Computed values

Calculations on LiAgPd2F8 (#65) with r2SCAN meta-GGA yield an energy above the convex hull of 46 meV atom⁻¹, a cohesive energy of 3.35 eV per atom and a crystallographic density Dx of 5.05 g/cm3. With BEEF-vdW, we obtain for the RaPo3 (100) surface (#127) (thickness t = 8.2 Å) (remark: doubtful: it includes the strain energy of another functional's geometry) a surface energy σ of 0.23 J m⁻². With r2SCAN+rVV10, we obtain for CuMnP2Se6 (#5) a N_3d(EF) of Cu in states/(eV·Cu atom) of 0.74, a N_3d(EF) of Mn in states/(eV·Mn atom) of 0.26, a N_3p(EF) of P in states/(eV·P atom) of 0.018 and a N_4p(EF) of Se in states/(eV·Se atom) of 0.35. Calculations on the In_Sn defect in ditin(II) oxide sulfate (#114) (8e Wyckoff site, (x, y, z) = (0.02, 0.29, 0.76)) with HSE06 hybrid DFT yield a charge-state transition level (3+/+) referenced to the VBM of 0.97 eV, a charge-state transition level (3+/+) under the CBM of 3.62 eV, a charge-state transition level (+/−) referenced to the VBM of 1.89 eV and a charge-state transition level (+/−) under the CBM of 2.71 eV.